Computed values

1. tetragonal YLaAs2 [#123]: r²SCAN+rVV10 absorption cross section per unit volume of a small sphere in water from 400 to 700 nm 11 μm²/μm³, absorption cross section per unit volume of a small sphere in water from 700 to 1350 nm 4.3 μm²/μm³
2. monoclinic BiAu2BaAs [#11]: r²SCAN+rVV10 absorption cross section per unit volume of a small sphere in water from 400 to 700 nm 15 μm²/μm³, absorption cross section per unit volume of a small sphere in water from 700 to 1350 nm 6.4 μm²/μm³
3. trigonal AlZn2Pt3 [#164]: r²SCAN absorption cross section per unit volume of a small sphere in water from 400 to 700 nm 28 μm²/μm³, absorption cross section per unit volume of a small sphere in water from 700 to 1350 nm 3.8 μm²/μm³
4. La2Ir2AsPO2 [P4mm]: r²SCAN absorption cross section per unit volume of a small sphere in water from 400 to 700 nm 10 μm²/μm³, absorption cross section per unit volume of a small sphere in water from 700 to 1350 nm 6.6 μm²/μm³
5. LaPd2In5 [Immm]: r²SCAN absorption cross section per unit volume of a small sphere in water from 400 to 700 nm 15 μm²/μm³, absorption cross section per unit volume of a small sphere in water from 700 to 1350 nm 4.2 μm²/μm³
6. tetragonal SnNi2Ti2 [#136]: r²SCAN absorption cross section per unit volume of a small sphere in water from 400 to 700 nm 12 μm²/μm³, absorption cross section per unit volume of a small sphere in water from 700 to 1350 nm 3.3 μm²/μm³
7. tetragonal ordered ZrNiCuIn0.5Al0.5 [#115]: r²SCAN absorption cross section per unit volume of a small sphere in water from 400 to 700 nm 13 μm²/μm³, absorption cross section per unit volume of a small sphere in water from 700 to 1350 nm 5.9 μm²/μm³
8. monoclinic Bi4Sc2Ca3 [#12]: r²SCAN+rVV10 absorption cross section per unit volume of a small sphere in water from 400 to 700 nm 13 μm²/μm³, absorption cross section per unit volume of a small sphere in water from 700 to 1350 nm 3.1 μm²/μm³
9. Sc2MoInC [P4/mmm]: r²SCAN absorption cross section per unit volume of a small sphere in water from 400 to 700 nm 14 μm²/μm³, absorption cross section per unit volume of a small sphere in water from 700 to 1350 nm 4.5 μm²/μm³
10. VMnRuAl [F-43m]: r²SCAN absorption cross section per unit volume of a small sphere in water from 400 to 700 nm 8.7 μm²/μm³, absorption cross section per unit volume of a small sphere in water from 700 to 1350 nm 3.2 μm²/μm³
11. orthorhombic AuAgSr4N [#63]: r²SCAN absorption cross section per unit volume of a small sphere in water from 400 to 700 nm 31 μm²/μm³, absorption cross section per unit volume of a small sphere in water from 700 to 1350 nm 12 μm²/μm³
12. tetragonal BiTaTi2 [#123]: r²SCAN absorption cross section per unit volume of a small sphere in water from 400 to 700 nm 12 μm²/μm³, absorption cross section per unit volume of a small sphere in water from 700 to 1350 nm 4.2 μm²/μm³
13. tetragonal Ni2LaSi2 [#139]: r²SCAN absorption cross section per unit volume of a small sphere in water from 400 to 700 nm 18 μm²/μm³, absorption cross section per unit volume of a small sphere in water from 700 to 1350 nm 11 μm²/μm³
14. orthorhombic La2Li2Si3 [#63]: r²SCAN absorption cross section per unit volume of a small sphere in water from 400 to 700 nm 12 μm²/μm³, absorption cross section per unit volume of a small sphere in water from 700 to 1350 nm 5.2 μm²/μm³
15. orthorhombic PuCr2CuO8 [#65]: r²SCAN+U absorption cross section per unit volume of a small sphere in water from 400 to 700 nm 13 μm²/μm³, absorption cross section per unit volume of a small sphere in water from 700 to 1350 nm 7.3 μm²/μm³
16. rhombohedral Ga3Y [#166]: r²SCAN absorption cross section per unit volume of a small sphere in water from 400 to 700 nm 11 μm²/μm³, absorption cross section per unit volume of a small sphere in water from 700 to 1350 nm 2.9 μm²/μm³
17. hexagonal PdMg5 [#189]: r²SCAN absorption cross section per unit volume of a small sphere in water from 400 to 700 nm 12 μm²/μm³, absorption cross section per unit volume of a small sphere in water from 700 to 1350 nm 4.3 μm²/μm³
18. cubic Zn4WTa [#216]: r²SCAN absorption cross section per unit volume of a small sphere in water from 400 to 700 nm 11 μm²/μm³, absorption cross section per unit volume of a small sphere in water from 700 to 1350 nm 4.9 μm²/μm³
19. hexagonal ZnAuTi4N2 [#187]: r²SCAN absorption cross section per unit volume of a small sphere in water from 400 to 700 nm 16 μm²/μm³, absorption cross section per unit volume of a small sphere in water from 700 to 1350 nm 4.8 μm²/μm³
20. monoclinic Ti2RhS4 [#12]: r²SCAN absorption cross section per unit volume of a small sphere in water from 400 to 700 nm 20 μm²/μm³, absorption cross section per unit volume of a small sphere in water from 700 to 1350 nm 7.1 μm²/μm³
21. tetragonal Zn3CuTi4 [#123]: r²SCAN absorption cross section per unit volume of a small sphere in water from 400 to 700 nm 16 μm²/μm³, absorption cross section per unit volume of a small sphere in water from 700 to 1350 nm 7.0 μm²/μm³
22. Ca3PdZn3 [C2/m]: r²SCAN absorption cross section per unit volume of a small sphere in water from 400 to 700 nm 35 μm²/μm³, absorption cross section per unit volume of a small sphere in water from 700 to 1350 nm 4.5 μm²/μm³
23. tetragonal MnW4Nb5 [#123]: r²SCAN absorption cross section per unit volume of a small sphere in water from 400 to 700 nm 12 μm²/μm³, absorption cross section per unit volume of a small sphere in water from 700 to 1350 nm 3.8 μm²/μm³
24. CaIn8 [I4/mmm]: r²SCAN absorption cross section per unit volume of a small sphere in water from 400 to 700 nm 4.7 μm²/μm³, absorption cross section per unit volume of a small sphere in water from 700 to 1350 nm 1.4 μm²/μm³